Calculated properties

Crystal; Space group; Theory; Result
Ca3YSc3Te8; R-3m; r2SCAN+rVV10; "minimum scandium–tellurium bond distance d_min 2.95 angstrom; minimum yttrium–tellurium bond distance d_min 3.08 angstrom; minimum calcium–tellurium bond distance d_min 3.11 angstrom"
Rh8Ir; I4/mmm; DFT (r2SCAN); "minimum Rh–Rh interatomic distance 2.67 angstrom; minimum rhodium–iridium bond distance d_min 2.68 angstrom"
SrHg2Sn2; C2/m; DFT (r2SCAN); "minimum mercury–tin bond distance d_min 2.85 angstrom; minimum strontium–mercury bond distance d_min 3.49 angstrom"
CuCoV2O7; P1; r2SCAN+U; "minimum vanadium–oxygen bond distance d_min 1.64 angstrom; minimum copper–oxygen bond distance d_min 1.93 angstrom; minimum cobalt–oxygen bond distance d_min 1.98 angstrom"